First-principles data

| crystal | space group | theory | result |
|---|---|---|---|
| monoclinic Ca2MgGa2 | C2/m, No. 12 | r2SCAN | energy above hull 23 meV/atom; cohesive energy 2.74 eV/atom; states at Fermi level 0.66 per eV per atom; unenhanced Sommerfeld coefficient 7.80 mJ/(mol K²); density 3.20 g/cm³ |
| monoclinic In5Sn2Bi4 | P2/m, No. 10 | r2SCAN+rVV10 | energy above hull 112 meV/atom; cohesive energy 2.68 eV/atom; states at Fermi level 0.38 per eV per atom; unenhanced Sommerfeld coefficient 9.8 mJ/(mol K²); density 8.30 g/cm³; formation energy with spin-orbit coupling 0.082 eV/atom |